Calculated properties

Q: What does DFT (r2SCAN) give for VMoB2 [P-1]?
A: The unit-cell volume (8 atoms) is 77.65 Å³ and the volume per atom is 9.706 Å³.

Q: What does DFT (PBEsol) give for rutile NiF2 [P42/mnm] (remark: not the ground state)?
A: The volume of the conventional unit cell (6 atoms) is 65.56 Å³.

Task: estimate the DFT (PBE) result for tetrataenite (FeNi).
Answer: unit cell volume 22.75 Å³, number of atoms in the cell 2 and volume per atom 11.37 Å³

Task: estimate the vdW-DF-cx result for PtNiGe2 [P21/m].
Answer: volume of the conventional unit cell 120.9 Å³ and number of formula units Z 2

Task: estimate the DFT (r2SCAN) result for BeIn2SiO6 [P21/c].
Answer: volume of the conventional unit cell (40 atoms) 432.8 Å³

Task: estimate the DFT (PBEsol) result for MgCdS2 [R3m].
Answer: cell volume V (hexagonal axes, 12 atoms) 283.7 Å³ and volume per atom 23.64 Å³

Q: What does DFT (PBEsol) give for FeBe3H4 [P-43m]?
A: The cell volume V is 71.52 Å³ and the number of formula units Z is 1.

Q: What does CHGNet 0.3.0 (machine-learned potential) give for TaNb2P3 [I4/mmm] (remark: doubtful: it relaxed to a cell whose proportions differ from the given one's by over 8%)?
A: The volume of the conventional unit cell is 200.6 Å³ and the number of formula units Z is 2.

Q: What does r2SCAN+rVV10 give for PtSi2As2 [C2]?
A: The cell volume V (Z = 4) is 362.6 Å³.

Q: What does vdW-DF3-opt2 give for Hf2NbTe6 [P-31m]?
A: The conventional cell volume (Z = 1) is 256.6 Å³.

Q: What does DFT (r2SCAN) give for ThV2Si2C [P4/mmm]?
A: The cell volume V (6 atoms) is 90.84 Å³.

Q: What does DFT (r2SCAN) give for PrCm5N6 [C2/m]?
A: The volume of the conventional unit cell is 390.0 Å³, the number of atoms in the cell is 24 and the volume per atom is 16.25 Å³.